Simulation summary

BeZnSi2P4 (C2) by DFT (r2SCAN) → volume of the unit cell 284.0 Å³, number of formula units Z 2
NbWRuC (P6̄m2) by hybrid DFT (HSE06) → conventional cell volume 105.1 Å³, number of formula units Z 2
HfZr₂V₂N₅ (R3̄m) by PET-MAD-S 1.6 (machine-learned potential) → conventional cell volume (hexagonal axes, 30 atoms) 319.6 Å³
BaClBr (R-3m) by optB88-vdW → conventional cell volume (hexagonal axes) 637.0 Å³, number of formula units Z 6
B1 cadmium telluride by PET-OMAD-S (machine-learned potential) → cell volume 215.3 Å³, number of atoms in the cell 8
CsRbCaF₄ (I4mm) by DFT (r2SCAN) → conventional cell volume (Z = 2) 287.3 Å³, volume per atom 20.52 Å³
Cs₂CePu₂Se₆ (C2/m) by r2SCAN+rVV10 → unit cell volume 792.0 Å³, number of atoms in the cell 22
Zn₃SSeTe (Imm2) by DFT (PBEsol) → conventional cell volume 276.4 Å³, number of formula units Z 2
Al4SbAs3 (P-43m) by PET-MAD-S 1.6 (machine-learned potential) → unit cell volume 196.1 Å³, number of formula units Z 1
silicon dioxide (C2/c) by DFT (PBE) → unit cell volume (Z = 8) 372.6 Å³
ZrAgZn₂ (P4/mmm) by TM → volume of the unit cell (4 atoms) 68.12 Å³
Pb₂STe (R3m) by DFT (r2SCAN) → unit cell volume (hexagonal axes, 48 atoms) 1465 Å³, volume per atom 30.52 Å³
Mn₃Co₃AsSb₂ (P6̄2m) by DFT (PBE) → unit cell volume (Z = 1) 130.9 Å³
CoFe₈Pt₃ (P2/m) by PET-OMat-S (machine-learned potential) → cell volume 155.0 Å³, number of atoms in the cell 12
Ca₂SnF₈ (C2/m) by DFT (r2SCAN) → cell volume (Z = 2) 304.2 Å³, volume per atom 13.83 Å³
CoSn2 (I4/mcm) by LAK → cell volume V 225.8 Å³, number of atoms in the cell 12